When Nb3TeSe8 [No. 12] is calculated with r2SCAN+D3(BJ), the cell volume is 561.6 Å³ and the number of formula units Z is 2.
We ran PET-OMat-S (machine-learned potential) on Ga4Ti2Dy [No. 139] and found that its cell volume is 249.6 Å³ and its number of atoms in the cell is 14.
When dicobalt germanide [No. 225] is calculated with PET-OMat-S (machine-learned potential), the cell volume (Z = 4) is 160.5 Å³.
When indium monotelluride [No. 166] is calculated with rev-vdW-DF2, the cell volume (hexagonal axes, Z = 6) is 436.6 Å³ and the volume per atom is 36.39 Å³.
When Sc2SrF8 [No. 12] is calculated with r2SCAN, the cell volume (22 atoms) is 253.7 Å³.
When Ag2Rb5KBr4 [No. 12] is calculated with r2SCAN, the cell volume is 1018 Å³ and the number of formula units Z is 2.
We ran SevenNet-l3i5 (machine-learned potential) on Cu [Fm-3m] and found that its cell volume (4 atoms) is 47.16 Å³.
We ran PET-OMAD-S (machine-learned potential) on SnTiZrPb3O9 [No. 8] and found that its cell volume is 406.3 Å³, its number of formula units Z is 2 and its volume per atom is 13.54 Å³.